First-principles data

According to r2SCAN, Al<sub>6</sub>GaCu (P4/mmm, no. 123) has a partial DOS of Cu 3d states at E<sub>F</sub> per eV and Cu atom of 0.14, a partial DOS of Ga 4s states at E<sub>F</sub> per eV and Ga atom of 0.083, a partial DOS of Ga 4p states at E<sub>F</sub> per eV and Ga atom of 0.33 and a partial DOS of Al 3p states at E<sub>F</sub> per eV and Al atom of 0.25. At the r²SCAN+U level, FeCoSr<sub>2</sub>O<sub>6</sub> (I4/mmm, no. 139) shows a partial DOS of Sr 4d states at E<sub>F</sub> per eV and Sr atom of 0.003, a partial DOS of Co 3d states at E<sub>F</sub> per eV and Co atom of 0.091, a partial DOS of Fe 3d states at E<sub>F</sub> per eV and Fe atom of 0.099 and a partial DOS of O 2p states at E<sub>F</sub> per eV and O atom of 0.15. At the r2SCAN level, MnY₂Ge₃ (Pmm2, orthorhombic) shows a partial DOS of Y 4d states at E<sub>F</sub> per eV and Y atom of 0.63, a partial DOS of Mn 3d states at E<sub>F</sub> per eV and Mn atom of 0.63, a partial DOS of Ge 4s states at E<sub>F</sub> per eV and Ge atom of 0.044 and a partial DOS of Ge 4p states at E<sub>F</sub> per eV and Ge atom of 0.19. According to r2SCAN, AlBa<sub>3</sub> (Cmcm, no. 63) has a partial DOS of Ba 5d states at E<sub>F</sub> per eV and Ba atom of 0.56 and a partial DOS of Al 3p states at E<sub>F</sub> per eV and Al atom of 0.69.